r2SCAN + SOC predicts that electrons in cubic perovskite CsSrF$_3$ has a Seebeck coefficient at 600 K (doping 1e+18 per cm³) of -486 μV/K, a Seebeck coefficient at 600 K (doping 1e+19 per cm³) of -291 μV/K and a Seebeck coefficient at 600 K (doping 1e+20 per cm³) of -118 μV/K.
HSE06 + SOC predicts that electrons in Ac1 Cl1 O1 (space group P4/nmm) has a Seebeck coefficient at 600 K (doping 1e+18 per cm³) of -498 μV/K, a Seebeck coefficient at 600 K (doping 1e+19 per cm³) of -302 μV/K and a Seebeck coefficient at 600 K (doping 1e+20 per cm³) of -126 μV/K.
r2SCAN + SOC predicts that electrons in Hg3 S2 Te1 (space group Cc) (remark: The undoped crystal's own electrons and holes change the coefficient by 10 μV/K or more up to 10¹⁸ per cm³ at 300 K, up to 10¹⁹ at 600 K and up to 10¹⁹ at 900 K, and the second set's often at heavier doping and lower temperature too. Those values hang on the gap, and on giving electrons and holes the same relaxation time. r2SCAN usually makes a gap too narrow) has a Seebeck coefficient at 600 K (doping 1e+18 per cm³) of -63 μV/K and a Seebeck coefficient at 600 K (doping 1e+19 per cm³) of -82 μV/K.
r2SCAN + SOC gives holes in barium aluminum silicide (BaAl$_2$Si$_2$) (space group Cmcm) (remark: The undoped crystal's own electrons and holes change the coefficient by 10 μV/K or more up to 10²¹ per cm³ at 300 K, up to 10²¹ at 600 K and up to 10²¹ at 900 K, and the second set's often at heavier doping and lower temperature too. Those values, of which some even have their sign reversed, hang on the overlap, and on giving electrons and holes the same relaxation time. r2SCAN can close a real gap) a Seebeck coefficient at 600 K (doping 1e+18 per cm³) of -5 μV/K and a Seebeck coefficient at 600 K (doping 1e+19 per cm³) of -5 μV/K.
HSE06 hybrid DFT predicts that electrons in Cl1 O3 Sm1 Ti1 (space group C2/m) (remark: The electrons are so heavy that they may hop rather than move in bands, which the calculation assumes) has a Seebeck coefficient at 600 K (doping 1e+18 per cm³) of -782 μV/K, a Seebeck coefficient at 600 K (doping 1e+19 per cm³) of -584 μV/K, a Seebeck coefficient at 600 K (doping 1e+20 per cm³) of -386 μV/K and a Seebeck coefficient at 600 K (doping 1e+21 per cm³) of -185 μV/K.
HSE06 + SOC gives electrons in barium magnesium fluoride (Ba$_6$Mg$_7$F$_{26}$) (space group Immm) a Seebeck coefficient at 600 K (doping 1e+18 per cm³) of -495 μV/K, a Seebeck coefficient at 600 K (doping 1e+19 per cm³) of -300 μV/K and a Seebeck coefficient at 600 K (doping 1e+20 per cm³) of -126 μV/K.
HSE06 + SOC predicts that electrons in Sr2GeSe4 (space group Ama2) has a Seebeck coefficient at 600 K (doping 1e+18 per cm³) of -480 μV/K, a Seebeck coefficient at 600 K (doping 1e+19 per cm³) of -285 μV/K and a Seebeck coefficient at 600 K (doping 1e+20 per cm³) of -116 μV/K.
HSE06 + SOC predicts that holes in Mg7SiN6 (space group Ibam) has a Seebeck coefficient at 600 K (doping 1e+18 per cm³) of 648 μV/K, a Seebeck coefficient at 600 K (doping 1e+19 per cm³) of 450 μV/K, a Seebeck coefficient at 600 K (doping 1e+20 per cm³) of 263 μV/K and a Seebeck coefficient at 600 K (doping 1e+21 per cm³) of 125 μV/K.
r2SCAN + SOC gives holes in La2BiN (space group P4/nmm) (remark: The undoped crystal's own electrons and holes change the coefficient by 10 μV/K or more up to 10²⁰ per cm³ at 300 K, up to 10²⁰ at 600 K and up to 10²¹ at 900 K, and the second set's often at heavier doping and lower temperature too. Those values, of which some even have their sign reversed, hang on the overlap, and on giving electrons and holes the same relaxation time. r2SCAN can close a real gap) a Seebeck coefficient at 600 K (doping 1e+18 per cm³) of -7 μV/K, a Seebeck coefficient at 600 K (doping 1e+19 per cm³) of -5 μV/K, a Seebeck coefficient at 600 K (doping 1e+20 per cm³) of 16 μV/K and a Seebeck coefficient at 600 K (doping 1e+21 per cm³) of 74 μV/K.
r2SCAN + SOC predicts that electrons in ordered Mg$_{0.4}$Cd$_{0.2}$Zn$_{0.4}$Se (space group Imm2) has a Seebeck coefficient at 600 K (doping 1e+18 per cm³) of -356 μV/K, a Seebeck coefficient at 600 K (doping 1e+19 per cm³) of -172 μV/K and a Seebeck coefficient at 600 K (doping 1e+20 per cm³) of -53 μV/K.
r2SCAN + SOC predicts that holes in zuktamrurite (FeP$_2$) (remark: The undoped crystal's own electrons and holes change the coefficient by 10 μV/K or more up to 10¹⁹ per cm³ at 600 K and up to 10²⁰ at 900 K, and the second set's often at heavier doping and lower temperature too. Those values, of which some even have their sign reversed, hang on the gap, and on giving electrons and holes the same relaxation time. r2SCAN usually makes a gap too narrow. HSE06 gives these bands a gap of 1.54 eV) has a Seebeck coefficient at 600 K (doping 1e+18 per cm³) of 113 μV/K, a Seebeck coefficient at 600 K (doping 1e+19 per cm³) of 610 μV/K, a Seebeck coefficient at 600 K (doping 1e+20 per cm³) of 442 μV/K and a Seebeck coefficient at 600 K (doping 1e+21 per cm³) of 253 μV/K.
HSE06 hybrid DFT gives electrons in dysprosium copper germanide (DyCuGe) (space group P6$_3$mc) a Seebeck coefficient at 600 K (doping 1e+18 per cm³) of -31 μV/K, a Seebeck coefficient at 600 K (doping 1e+19 per cm³) of -31 μV/K, a Seebeck coefficient at 600 K (doping 1e+20 per cm³) of -32 μV/K and a Seebeck coefficient at 600 K (doping 1e+21 per cm³) of -30 μV/K.
HSE06 + SOC gives electrons in ferruccite (NaBF$_4$) (space group Cmcm) a Seebeck coefficient at 600 K (doping 1e+18 per cm³) of -524 μV/K, a Seebeck coefficient at 600 K (doping 1e+19 per cm³) of -327 μV/K and a Seebeck coefficient at 600 K (doping 1e+20 per cm³) of -146 μV/K.
r2SCAN + SOC predicts that holes in B3 O6 Sc1 (space group C2) has a Seebeck coefficient at 600 K (doping 1e+18 per cm³) of 698 μV/K, a Seebeck coefficient at 600 K (doping 1e+19 per cm³) of 499 μV/K, a Seebeck coefficient at 600 K (doping 1e+20 per cm³) of 303 μV/K and a Seebeck coefficient at 600 K (doping 1e+21 per cm³) of 122 μV/K.
r2SCAN + SOC gives holes in S2 Si1 (space group P2$_1$/c) a Seebeck coefficient at 600 K (doping 1e+18 per cm³) of 777 μV/K, a Seebeck coefficient at 600 K (doping 1e+19 per cm³) of 579 μV/K, a Seebeck coefficient at 600 K (doping 1e+20 per cm³) of 381 μV/K and a Seebeck coefficient at 600 K (doping 1e+21 per cm³) of 186 μV/K.
r2SCAN + SOC gives holes in cubic LaGaO$_3$ a Seebeck coefficient at 600 K (doping 1e+18 per cm³) of 912 μV/K, a Seebeck coefficient at 600 K (doping 1e+19 per cm³) of 714 μV/K, a Seebeck coefficient at 600 K (doping 1e+20 per cm³) of 515 μV/K and a Seebeck coefficient at 600 K (doping 1e+21 per cm³) of 317 μV/K.